Formula, Symmetry, System, Theory, Remark, Result
"ZnO (0001)B/HfSe2 (0001) interface, fit 2", -, -, r2SCAN+rVV10, -, interface separation energy 0.627 J/m^2; closest atomic contact across the interface 2.39 Å
Zr6As2O, C2/m, -, r2SCAN meta-GGA, -, 2p orbital population per O atom (occupied states) 4.8; E_F-referenced center of mass of the occupied O 2p partial DOS -7.09 eV
ZrWSn2Se3S5, "P1, no. 1", -, PET-MAD-S 1.6 (machine-learned potential), -, formation enthalpy -0.78 eV/atom
RbLiSiH6, "P312, no. 149", -, r2SCAN shifted to the HSE06 gap, -, static index of refraction (electronic only) 1.69; ε_∞ 2.87; optical constant n at 589 nm 1.73; Δn(λ → ∞) 0.017; Δn at 589 nm 0.021; constringence 26
Tl3CeSm2S6, "C2/m, no. 12", -, r2SCAN+rVV10, -, mean atomic volume 27.3 Å3/atom
SrCaAg2As2, "P-3m1, no. 164", -, GGA-PBEsol, -, C44 29.84 GPa; Poisson's ratio (Voigt–Reuss–Hill average) 0.259; longitudinal sound velocity v_l (polycrystalline) 4.182 km s⁻¹; v_t (polycrystal) 2.385 km s⁻¹; Debye temperature (elastic) 278.0 K
Ti10O19, "P-1, no. 2", (012) slab, r2SCAN meta-GGA, -, workfunction 4.91 eV
Fe12B5Si, "Immm, no. 71", "neutral boron on the iron site (14-fold site), supercell of 36 atoms", HSE06 hybrid DFT, "doubtful: the cells may differ in a second way, such as a distortion that only some of them made, so their differences needn't come from the stated change", density of states within about 0.4 eV of the Fermi energy 0.282 states/eV per atom; spin polarization near E_F -24.68 %; net spin magnetisation per cell 60.37 Bohr magnetons; maximum atom-resolved spin moment 2.967 Bohr magnetons
Zr3Cu5, "Cmce, no. 64", -, r2SCAN meta-GGA, the magnetic order is undecided, maximum local magnetic moment 0.10 Bohr magnetons; saturation magnetization 0.00 T; absolute spin polarisation at the Fermi level 0.00 %; energy of the lowest non-ferromagnetic order relative to the ferromagnetic state 0.0 meV per magnetic atom
Mg2CoF6, "R3, no. 146", -, r2SCAN+U, -, ΔE to next VB (same spin) 0.00 eV; absolute VBM↑–VBM↓ separation 0.97 eV
rubidium stannate, "Cmcm, no. 63", -, HSEsol, -, ε_∞ 2.97; lowest optical phonon frequency ω_opt(Γ) -32 cm-1; highest optical phonon frequency for q → 0 including the nonanalytic term 729 cm-1
C10H10N2O6, P21/c, -, r2SCAN+rVV10, -, 2p orbital population per N atom (occupied states) 3.6; mean energy of the filled nitrogen 2p states measured from the valence band edge -5.65 eV
Cd2Mg3ZnO6, "Cm, no. 8", -, SCAN+rVV10, doubtful: it includes the strain energy of another functional's geometry, formation enthalpy -2.16 eV/atom
TiAuSi2, "Cmcm, no. 63", -, r2SCAN meta-GGA, -, average volume of titanium atoms by Bader partitioning 10.5 Å3; average volume of gold atoms by Bader partitioning 21.9 Å3; average volume of silicon atoms by Bader partitioning 15.2 Å3
V8Rh, "I4/mmm, no. 139", "double counting: fixed, bands: pbesol, kelvin: 600", "PBEsol+DMFT at 600 K with a fixed double counting, paramagnetic", -, DMFT gap in the paramagnetic phase 0.0 eV; DMFT quasiparticle mass enhancement m*/m_b 1.27; Sommerfeld constant per formula unit calculated within DMFT 34.2 mJ/(mol K²); largest screened local moment along one axis from paramagnetic DMFT 0.25 Bohr magnetons; maximum root-mean-square z component of the instantaneous local moment in DMFT 1.88 Bohr magnetons
ZrPtCuIn, "F-43m, no. 216", -, r2SCAN meta-GGA, -, reflectivity for light of wavelength 450 nm 45 %; reflectivity for light of wavelength 550 nm 44 %; reflectivity for light of wavelength 633 nm 49 %; reflectivity for light of wavelength 650 nm 53 %
Cu5Sn, C2/m, -, r2SCAN meta-GGA, -, DOS at the Fermi level (SOC included) 0.28 per eV per atom
Ca2Rh4GeAs3, P-4m2, -, r2SCAN meta-GGA, -, reflectivity for light of wavelength 450 nm 42 %; reflectivity for light of wavelength 550 nm 50 %; reflectivity for light of wavelength 633 nm 60 %; reflectivity for light of wavelength 650 nm 61 %
dicopper trioxide, "R-3c, no. 167", T/K = 600, r2SCAN meta-GGA, -, wavenumber below which vibrational modes carry 50% of the heat current 102 cm-1; wavenumber below which vibrational modes carry 90% of the heat current 242 cm-1
ScSeCl, "Pmmn, no. 59", -, PET-OMAD-S+D3(BJ) (machine-learned potential), -, formation enthalpy -1.94 eV/atom
copper(II) metaphosphate, "C2/c, no. 15", -, r2SCAN shifted to the HSE06 gap, -, static index of refraction (electronic only) 1.65; ε_∞ 2.71; optical constant n at 589 nm 1.66; Δn(λ → ∞) 0.063; Δn at 589 nm 0.068; constringence 49
SrLa4AcGa5HfO18, P3, -, r2SCAN meta-GGA, -, density 7.64 g/cc; E_compound − E_competing phases 16 meV/atom; cohesive energy (E_coh) 6.16 eV/atom
Dy6Zn23, "Fm-3m, no. 225", -, r2SCAN meta-GGA, -, density of states at the Fermi level 0.31 per eV per atom
AgS2, "Cc, no. 9", "neutral sulfur monovacancy (site 4 of 4), S-rich limit, 36-atom supercell", PET-MAD-S 1.6 (machine-learned potential), -, formation enthalpy 0.59 eV